Computed values

Compound, Symmetry, System, Theory, Theoretical band gap [eV]
GaAl₃BP₅, R3m, +1% biaxial (101̄0) strain at constant perpendicular cell length, HSE06, 1.8
ScIn₃Cr₂O₁₂, Amm2, -, GW (G0W0@r2SCAN), 3.7
BeHgZnTe₃, Imm2, -, PBEsol+D3, 1.0
ordered InP₀.₈Sb₀.₂, I4̄, -, SCAN, 0.6
C₂₀H₁₆Br₂, P1̄, at 3 GPa, r2SCANh, 3.8
Ba2NF, R-3m, -, HSE06, 1.9
Ga₃In₄As₄Sb₃, R3m, biaxially strained by -2% in the (0001) plane, r2SCAN, 0.2
RbBrI6, R-3m, -, DD-RSH-CAM, 2.2